Computed values

| Formula | Symmetry | System | Method | Remark | Result |
|---|---|---|---|---|---|
| Pd₃MnLa₂P₄ | No. 115 | - | DFT-HSE06 | not the ground state | theoretical band gap 0.00 eV |
| C₁₈H₁₂CrN₃O₂ | No. 2 | - | r2SCAN+rVV10 | - | zz component of the Cr electric-field-gradient tensor in its principal axis system 3.97 ×10²¹ V/m²; asymmetry parameter η of the Cr EFG tensor 0.69; magnitude of the Cr quadrupole coupling constant 14.4 MHz; highest NQR transition frequency for Cr 7.76 MHz |
| RuRb₂Cl₄F₂ | No. 12 | - | DFT-HSE06 | - | theoretical minimum direct energy gap 2.33 eV |
| Ga₂BaGe₂O₈ | No. 14 | Co_Ga center, site 4e at 0.43 0.08 0.73 | r2SCAN with HSE06 band edges | further charges may be stable | ZPL energy for electron capture by the +1 charge state 3.56 eV; reorganisation energy λ for electron capture by a centre of charge +1 0.86 eV; mean phonon energy E_ph for capture of an electron by the +1 charge state 82 meV; lower bound on the HR factor for electron capture at charge +1 10.5; configuration-coordinate crossing-point barrier for electron capture by the +1 charge state 2.13 eV; E_em (radiative e⁻ capture, initial charge +1) 2.70 eV |
| CuNi₂Co | No. 166 | - | DFT-r2SCAN | - | magnitude of the Ni quadrupole coupling constant 0.775 MHz; highest NQR transition frequency for Ni 0.388 MHz; zz component of the Cu electric-field-gradient tensor in its principal axis system -0.19 ×10²¹ V/m²; asymmetry parameter η of the Cu EFG tensor 0.00; magnitude of the Cu quadrupole coupling constant 1.02 MHz; highest NQR transition frequency for Cu 0.511 MHz |
| Pd₂CaBaP₂ | No. 164 | - | DFT-r2SCAN | - | ε_2^inter(3 eV) 4.8; ε_2^inter(5 eV) 6.9 |
| Ti4CuSi4 | C2/m | - | DFT-r2SCAN | - | elastic stiffness constant C46 -2.3 GPa |
| PdMn₄Sc₅ | No. 123 | - | DFT-r2SCAN | - | formation energy per atom -0.25 eV/atom |